GGA-PBEsol gives RuPt2RhAl2 [P-4m2, tetragonal] a cell volume (6 atoms) of 99.86 Å³. r²SCAN predicts that Mg3STe2 [Imm2, orthorhombic] has a unit cell volume of 354.2 Å³, a number of atoms in the cell of 12 and a volume per atom of 29.52 Å³. LDA predicts that SnGe3 [P-4m2, tetragonal] has a cell volume V (4 atoms) of 99.80 Å³ and a volume per atom of 24.95 Å³. GGA-PBE gives SbNbO4 [P-4m2, tetragonal] a unit-cell volume of 74.82 Å³ and a number of atoms in the cell of 6. vdW-DF-cx predicts that Sr2TeI2 [R-3m] has a unit cell volume (hexagonal axes) of 603.0 Å³, a number of atoms in the cell of 15 and a volume per atom of 40.20 Å³. r2SCAN+rVV10 gives Bi2O2(SeO3) [Cm, monoclinic] a volume of the conventional unit cell of 235.8 Å³ and a number of atoms in the cell of 16. r²SCAN gives BaZnBiSb [I4/mmm] a conventional cell volume (Z = 4) of 503.2 Å³. GGA-PBEsol gives In2GaPSb2 [I-4m2, tetragonal] a unit cell volume (Z = 2) of 352.5 Å³ and a volume per atom of 29.37 Å³. PET-OMat-S (machine-learned potential) gives CaPd2Sn2 [I4/mmm, tetragonal] a unit cell volume of 236.4 Å³, a number of atoms in the cell of 10 and a volume per atom of 23.64 Å³. r²SCAN predicts that Ba2Rh2In [Immm] has a unit cell volume (Z = 2) of 268.1 Å³. EAM (force field) predicts that WPb2 [P6222, hexagonal] has a unit cell volume of 233.5 Å³ and a number of formula units Z of 3. r2SCAN+rVV10 gives K2Bi2SeS3 [P1, triclinic] a volume of the unit cell (8 atoms) of 239.0 Å³ and a volume per atom of 29.87 Å³. r²SCAN gives calcium arsenide (Ca3As2) [R-3c, rhombohedral] a unit-cell volume (hexagonal axes) of 932.7 Å³ and a number of atoms in the cell of 30. GGA-PBEsol gives Nb5Al2C3 [R-3m, rhombohedral] a cell volume V (hexagonal axes, 30 atoms) of 409.3 Å³. r²SCAN predicts that In5GaF8 [I-4, tetragonal] has a volume of the conventional unit cell of 557.5 Å³ and a number of formula units Z of 2. r2SCAN+rVV10 predicts that ErSc2In3Se6 [C2/m, monoclinic] has a volume of the conventional unit cell (24 atoms) of 619.0 Å³ and a volume per atom of 25.79 Å³. r2SCAN+rVV10 gives KBiTi2O6 [Amm2] a cell volume (Z = 2) of 243.2 Å³ and a volume per atom of 12.16 Å³. optB86b-vdW predicts that NaSnN [P63mc, hexagonal] has a unit cell volume of 105.1 Å³ and a number of atoms in the cell of 6. r²SCAN gives D019 Fe3Sn [P63/mmc] a cell volume (Z = 2) of 113.4 Å³ and a volume per atom of 14.18 Å³. MACE-MPA-0 (machine-learned potential) predicts that Pt5NiAu4 [P4/mmm, tetragonal] has a volume of the unit cell (Z = 1) of 160.9 Å³. r2SCAN+D4 gives MoTe3 [Imm2, orthorhombic] a cell volume V of 619.2 Å³, a number of formula units Z of 4 and a volume per atom of 38.70 Å³. HSE06 predicts that LaCo3B2 [P6/mmm, hexagonal] has a unit-cell volume (6 atoms) of 66.65 Å³. r²SCAN gives Ga2Si [P2/c, monoclinic] a volume of the unit cell (72 atoms) of 1415 Å³ and a volume per atom of 19.65 Å³. mBEEF gives CdIn2SiN4 [I-42m, tetragonal] a cell volume V of 218.7 Å³, a number of formula units Z of 2 and a volume per atom of 13.67 Å³. r²SCAN predicts that VRuIr6 [P4/mmm] has a volume of the unit cell (8 atoms) of 111.4 Å³. AM05 gives Pb2MgMoO6 [I4/m] a volume of the conventional unit cell (Z = 2) of 250.8 Å³. GGA-PBEsol gives GaSc3N4 [Pmmm, orthorhombic] a unit cell volume of 86.49 Å³ and a number of formula units Z of 1. r²SCAN gives RaSr2O3 [P-3m1, trigonal] a conventional cell volume of 114.8 Å³ and a number of formula units Z of 1. MACE-MPA-0 (machine-learned potential) gives Na2InSn [P63/mmc, hexagonal] a cell volume of 235.7 Å³ and a number of atoms in the cell of 8. r2SCANh predicts that In4PAsSb2 [Pmm2, orthorhombic] has a volume of the conventional unit cell (8 atoms) of 245.5 Å³. r²SCAN predicts that Mo2Cr3C2 [C2/m, monoclinic] has a cell volume of 146.1 Å³, a number of formula units Z of 2 and a volume per atom of 10.43 Å³. r²SCAN predicts that CdZnSe2 [P-4m2, tetragonal] has a volume of the conventional unit cell (4 atoms) of 102.6 Å³.